Calculations on tetragonal La2MgIr4As3 [P-4m2] with r2SCAN yield a field gradient Vzz (La) of 6.26 ×10²¹ V/m², a field gradient's asymmetry (La) of 0.05, a quadrupole coupling size (La) of 31.2 MHz, a highest NQR line (La) of 6.68 MHz, a field gradient Vzz (Mg) of -0.70 ×10²¹ V/m² and a field gradient's asymmetry (Mg) of 0.00.
Calculations on orthorhombic Ni5Zn [Pmmn] with r2SCAN yield a field gradient Vzz (Zn) of -0.28 ×10²¹ V/m², a field gradient's asymmetry (Zn) of 0.10, a quadrupole coupling size (Zn) of 0.831 MHz and a highest NQR line (Zn) of 0.249 MHz.
Calculations on trigonal YGaI [P-3m1] with r²SCAN+rVV10 yield a field gradient Vzz (I) of 1.73 ×10²¹ V/m², a field gradient's asymmetry (I) of 0.00, a quadrupole coupling size (I) of 28.7 MHz and a highest NQR line (I) of 8.62 MHz.
Calculations on (NH4)2Ge7O15 [C2/c] with r2SCAN yield a field gradient Vzz (N) of -0.80 ×10²¹ V/m², a field gradient's asymmetry (N) of 0.28, a quadrupole coupling size (N) of 0.398 MHz and a highest NQR line (N) of 0.326 MHz.
With r2SCAN, we obtain for HoCu4Ag [F-43m] a field gradient Vzz (Ho) of 0.00 ×10²¹ V/m², a field gradient Vzz (Cu) of -3.96 ×10²¹ V/m², a field gradient's asymmetry (Cu) of 0.00, a quadrupole coupling size (Cu) of 21.1 MHz, a highest NQR line (Cu) of 10.5 MHz and a field gradient Vzz (Ag) of 0.00 ×10²¹ V/m².
Calculations on orthorhombic FeNi5Ir2 [Pbam] with r2SCAN yield a field gradient Vzz (Fe) of 3.61 ×10²¹ V/m² and a field gradient's asymmetry (Fe) of 0.20.
Calculations on monoclinic HfZr2Ni2Pd2As4 [Pm] with r2SCAN yield a field gradient Vzz (Hf) of -7.73 ×10²¹ V/m², a field gradient's asymmetry (Hf) of 0.51, a quadrupole coupling size (Hf) of 630 MHz and a highest NQR line (Hf) of 131 MHz.
With r²SCAN+U, we obtain for SrLa2Fe2O7 [I4/mmm] a field gradient Vzz (Sr) of 2.55 ×10²¹ V/m², a field gradient's asymmetry (Sr) of 0.00, a quadrupole coupling size (Sr) of 18.8 MHz, a highest NQR line (Sr) of 3.13 MHz, a field gradient Vzz (La) of -16.2 ×10²¹ V/m² and a field gradient's asymmetry (La) of 0.00.
With r²SCAN+rVV10, we obtain for orthorhombic GaBr2F [Pnna] a field gradient Vzz (Ga) of -11.0 ×10²¹ V/m², a field gradient's asymmetry (Ga) of 0.76, a quadrupole coupling size (Ga) of 45.4 MHz, a highest NQR line (Ga) of 24.8 MHz, a field gradient Vzz (Br) of 48.7 ×10²¹ V/m² and a field gradient's asymmetry (Br) of 0.05.
With r2SCAN, we obtain for tetragonal LuMn2Si2 [I4/mmm] a field gradient Vzz (Lu) of -9.62 ×10²¹ V/m², a field gradient's asymmetry (Lu) of 0.00, a quadrupole coupling size (Lu) of 811 MHz, a highest NQR line (Lu) of 174 MHz, a field gradient Vzz (Mn) of 1.30 ×10²¹ V/m² and a field gradient's asymmetry (Mn) of 0.00.
With r²SCAN+U, we obtain for monoclinic InV2O6 [C2] a field gradient Vzz (In) of 2.87 ×10²¹ V/m², a field gradient's asymmetry (In) of 0.77, a quadrupole coupling size (In) of 53.6 MHz and a highest NQR line (In) of 8.49 MHz.
With r2SCAN, we obtain for hexagonal Sc4GaC2Sb [P-6m2] a field gradient Vzz (Ga) of -19.9 ×10²¹ V/m², a field gradient's asymmetry (Ga) of 0.00, a quadrupole coupling size (Ga) of 82.4 MHz, a highest NQR line (Ga) of 41.2 MHz, a field gradient Vzz (C) of 0.46 ×10²¹ V/m² and a field gradient's asymmetry (C) of 0.00.
With r2SCAN, we obtain for tetragonal Ba2Zn3InAl4 [P-4m2] a field gradient Vzz (Ba) of 4.23 ×10²¹ V/m², a field gradient's asymmetry (Ba) of 0.44, a quadrupole coupling size (Ba) of 24.2 MHz, a highest NQR line (Ba) of 12.5 MHz, a field gradient Vzz (In) of -10.2 ×10²¹ V/m² and a field gradient's asymmetry (In) of 0.00.
Calculations on monoclinic C7H11CuI2N2 [C2/m] with r²SCAN+rVV10 yield a field gradient Vzz (Cu) of 1.44 ×10²¹ V/m², a field gradient's asymmetry (Cu) of 0.25, a quadrupole coupling size (Cu) of 7.67 MHz and a highest NQR line (Cu) of 3.88 MHz.
Calculations on orthorhombic Mg2Pd5Cu [Pbam] with r2SCAN yield a field gradient Vzz (Mg) of -0.22 ×10²¹ V/m², a field gradient's asymmetry (Mg) of 0.85, a quadrupole coupling size (Mg) of 1.07 MHz, a highest NQR line (Mg) of 0.290 MHz, a field gradient Vzz (Cu) of 0.49 ×10²¹ V/m² and a field gradient's asymmetry (Cu) of 0.97.
Calculations on Ga3AsTeSe2 [Cm] with r²SCAN+rVV10 yield a field gradient Vzz (As) of 3.36 ×10²¹ V/m², a field gradient's asymmetry (As) of 0.25, a quadrupole coupling size (As) of 25.3 MHz, a highest NQR line (As) of 12.8 MHz, a field gradient Vzz (Te) of -20.4 ×10²¹ V/m² and a field gradient's asymmetry (Te) of 0.54.